With r2SCAN meta-GGA, we obtain for La4O4S3 [Amm2, orthorhombic] (temperature: 300 K) a percentage ratio of third-order to harmonic forces under classical thermal sampling of 16, a percentage contribution of four-phonon processes to the scattering of heat-carrying phonons of 5 and a coherences' conductivity κ_C as a percentage of total lattice thermal conductivity of 3.